{"compound": "rhombohedral Sn5Ni5TaTi4", "space_group": "R3m", "method": "r2SCAN meta-GGA", "closest Ti–Ni contact distance [angstrom]": 2.52, "closest Ni–Sn contact distance [angstrom]": 2.54, "closest Ta–Ni contact distance [angstrom]": 2.54}
{"compound": "P-31m ditantalum nitride (10-10)/P63mc aluminum nitride (11-20)", "method": "r²SCAN+rVV10 with HSE06 band edges", "remark": "this method failed a lab check: a barrier's change between two metals on one substrate", "φBn [eV]": 2.92, "φBp [eV]": 2.73}
{"compound": "tetragonal Ag4Si3", "space_group": "I4mm", "method": "r2SCAN meta-GGA", "electronic density of states near the Fermi level (within about 0.2 eV) [states/eV per atom]": 0.334}
{"compound": "ilmenite-type calcium metastannate", "method": "r²SCAN shifted to the HSE06 gap", "RI at 589 nm (polarization ⊥ c)": 1.89, "refractive index n in the crystallographic c direction at λ = 589 nm": 1.85}
{"compound": "hexagonal Y3Se4O12F", "space_group": "P63", "method": "r2SCAN meta-GGA", "principal EFG component Vzz at the Y site [×10²¹ V/m²]": 6.03, "asymmetry parameter of the electric field gradient at Y": 0.39, "principal EFG component Vzz at the F site [×10²¹ V/m²]": -3.68, "asymmetry parameter of the electric field gradient at F": 0.00}
{"compound": "tetragonal In4ZnY5", "space_group": "P4/mmm", "method": "r2SCAN meta-GGA", "magnetic moment [μB per atom]": 0.00}
{"compound": "Rb3EuSi2O7", "space_group": "P63/mmc", "method": "HSE06 hybrid DFT", "computed band gap Eg [eV]": 3.25}
{"compound": "orthorhombic AgCa", "space_group": "Pnma", "method": "r2SCAN meta-GGA", "perceptual lightness L*": 87, "redness (a*)": -1, "b* coordinate in CIELAB colour space": 1, "C* (CIELAB color)": 2}
{"compound": "orthorhombic Zn3Cu2", "space_group": "Fdd2", "method": "r2SCAN meta-GGA", "ρ_calc [g/cc]": 8.40}
{"compound": "orthorhombic AgCa2GeSi2", "space_group": "Fmmm", "method": "r2SCAN meta-GGA", "perceptual lightness L*": 72, "redness (a*)": -2, "b* coordinate in CIELAB colour space": -3, "C* (CIELAB color)": 4}
{"compound": "triclinic C12H14FeN4O6", "space_group": "P-1", "method": "r²SCAN+rVV10", "elastic tensor component C24 [GPa]": 2.1, "elastic tensor component C25 [GPa]": -3.6, "elastic tensor component C26 [GPa]": -3.6, "elastic tensor component C34 [GPa]": -0.6, "elastic tensor component C35 [GPa]": -14.5, "elastic tensor component C36 [GPa]": -5.8}
{"compound": "TaNiCuSi2", "space_group": "I-4m2", "method": "SG4", "V/N [Å^3/atom]": 12.9}
{"compound": "FeSc3O6", "space_group": "Pna21", "method": "r²SCAN+U", "magnetic moment [μB per atom]": 0.00}
{"compound": "IrSi3As2", "space_group": "P1", "method": "r2SCAN meta-GGA", "remark": "signs depend on the cell's orientation", "second-harmonic generation coefficient d33 [pm/V]": -231, "second-harmonic generation coefficient d13 [pm/V]": -105, "second-harmonic generation coefficient d16 [pm/V]": -18.8, "second-harmonic generation coefficient d14 [pm/V]": -13.9, "second-harmonic generation coefficient d12 [pm/V]": -13.5, "second-harmonic generation coefficient d11 [pm/V]": -10.8}
{"compound": "Li4ZnN2", "space_group": "R-3m", "method": "DFT (PBEsol)", "θD from elastic constants [K]": 616.6}
{"compound": "RuNiF6", "space_group": "R-3", "system": "on the lattice of FeNiF6", "method": "HSE06 hybrid DFT", "magnetic moment [μB per atom]": 0.50}
{"compound": "orthorhombic ZrSc2P3", "space_group": "Pnma", "method": "r2SCAN meta-GGA", "spectral reflectance R(λ) at 450 nm [%]": 41, "spectral reflectance R(λ) at 550 nm [%]": 37, "spectral reflectance R(λ) at 633 nm [%]": 34, "spectral reflectance R(λ) at 650 nm [%]": 34}
{"compound": "BiNiB3O7", "space_group": "Aem2", "method": "r²SCAN+U", "critical temperature for antiferromagnetic order [K]": 14, "TMF [K]": 20, "θCW [K]": -20, "total magnon bandwidth W_mag [meV]": 5.2, "maximum magnon velocity [km s⁻¹]": 3.4, "lowest magnon velocity [km s⁻¹]": 1.8}
{"compound": "P63/mmc holmium(10-10)/Pm-3m barium stannate (100) junction", "method": "r²SCAN+rVV10", "remark": "this method failed a lab check: work of separation", "work of separation [J m-2]": 1.33}
{"compound": "hexagonal GaK3O3(10-12) surface", "space_group": "P63/m", "method": "r2SCAN meta-GGA", "specific surface energy [J m-2]": 0.32}
{"compound": "monoclinic Al2Cd2RbCsTe6", "space_group": "C2/c", "system": "temperature: 300", "method": "r2SCAN meta-GGA", "c-axis lattice thermal conductivity at 300 K from the Boltzmann transport equation with r2SCAN [W/m-K]": 0.16}
{"compound": "Cs2GeH3", "space_group": "P3m1", "method": "r2SCAN meta-GGA", "transparency bandwidth above the lowest plasmon energy [eV]": 1.94, "spectral bandwidth of optical hyperbolicity [eV]": 0.48, "C* value in CIELAB colour space": 1, "L* colour parameter": 17, "color coordinate a*": 1, "b* value": 1}
{"compound": "triclinic Pt2CuF12", "space_group": "P-1", "system": "at 300 K", "method": "r²SCAN+rVV10", "upper cut-off frequency enclosing 50% of the integrated spectral thermal conductivity κ(ω) [cm⁻¹]": 39, "upper cut-off frequency enclosing 90% of the integrated spectral thermal conductivity κ(ω) [cm⁻¹]": 92}
{"compound": "tetragonal Ni4TiZr2Sb4", "space_group": "I-42m", "system": "at 600 K", "method": "r2SCAN meta-GGA", "κ_lat [W/m-K]": 4.0, "kL (no isotope scattering) [W/m-K]": 4.0, "lattice contribution to the thermal conductivity with 100 nm grains [W/m-K]": 2.8, "lattice heat diffusivity [mm²/s]": 1.9, "ρc_v [MJ/(m³ K)]": 2.09, "heat-capacity-weighted anharmonic linewidth-to-frequency ratio in percent": 1.3}
{"compound": "trigonal SnTc2Ti3", "space_group": "P-3m1", "system": "double counting: fixed, bands: pbesol, kelvin: 600", "method": "PBEsol+DMFT at 600 K with a fixed double counting, paramagnetic", "computed paramagnetic-phase band gap from dynamical mean-field theory [eV]": 0.0, "DMFT quasiparticle mass enhancement m*/mb": 1.14, "γ per formula unit (DMFT) [mJ/(mol K²)]": 3.7, "largest long-lived local moment along one axis in paramagnetic DMFT [μ_B]": 0.06, "highest DMFT-calculated instantaneous local moment along the quantization axis [μ_B]": 1.64}
{"compound": "triclinic NaSc3H14P8O24", "space_group": "P-1", "method": "r²SCAN+rVV10", "formation energy from the elements [eV atom⁻¹]": -2.00}
{"compound": "orthorhombic SiSe (silicon monoselenide)", "space_group": "Cmc21", "method": "HSE06+SOC", "intrinsic a-axis conductivity per unit relaxation time (σa/τ) at T = 600 K [×10¹⁸ per Ω m s]": 0.00020, "intrinsic a-axis conductivity per unit relaxation time (σa/τ) at T = 900 K [×10¹⁸ per Ω m s]": 0.0093, "intrinsic σ/τ along b at 600 K [×10¹⁸ per Ω m s]": 0.00013, "intrinsic σ/τ along b at 900 K [×10¹⁸ per Ω m s]": 0.0056, "intrinsic electrical conductivity in the c direction divided by the relaxation time at 600 K [×10¹⁸ per Ω m s]": 0.00074, "intrinsic electrical conductivity in the c direction divided by the relaxation time at 900 K [×10¹⁸ per Ω m s]": 0.035}
{"compound": "non-crystalline Sn–Ge–Ga–O (24.2 at.% Sn, 5.1 at.% Ge, 4.8 at.% Ga and 65.9 at.% O)", "method": "r²SCAN+rVV10", "remark": "a learned potential made the glass; this method failed its lab check; its conductivities tend to be low", "AF thermal conductivity at 100 K [W/m-K]": 0.417, "AF thermal conductivity at 150 K [W/m-K]": 0.555, "AF thermal conductivity at 200 K [W/m-K]": 0.650, "AF thermal conductivity at 250 K [W/m-K]": 0.716, "AF thermal conductivity at 400 K [W/m-K]": 0.821, "AF thermal conductivity at 500 K [W/m-K]": 0.854}
{"compound": "non-crystalline SiTe (atomic ratio Si:Te = 33:67)", "method": "r2SCAN meta-GGA", "remark": "a learned potential made the glass", "ε(0)": 10.589}
{"compound": "hexagonal GaZnLa3Se7", "space_group": "P63", "system": "N_{Se}, site 2b at 1/3 2/3 0.21, in the growth that favours it most", "method": "r²SCAN+rVV10 with HSE06 band edges", "formation energy at the VBM for charge state 0 [eV]": 3.06, "formation energy at the VBM for charge state -1 [eV]": 3.09}
{"compound": "orthorhombic BiSrLi", "space_group": "Pnma", "method": "r2SCAN meta-GGA", "V/N [Å^3/atom]": 29.0}
{"compound": "Ru3Zn", "space_group": "Pmmm", "method": "vdW-DF-cx", "electronic density of states near the Fermi level (within about 0.2 eV) [states/eV per atom]": 0.981, "mean Fermi speed [10⁵ m/s]": 3.964}